DFT results

Li (space group Im-3m) | MS2 | unit-cell volume: 40.34 Å³ | number of atoms in the cell: 2 | volume per atom: 20.17 Å³
Cd1 S1 Se5 Zn5 (space group P3m1, #156) | PET-MAD-S 1.6 (machine-learned potential) | unit-cell volume: 278.3 Å³ | number of formula units Z: 1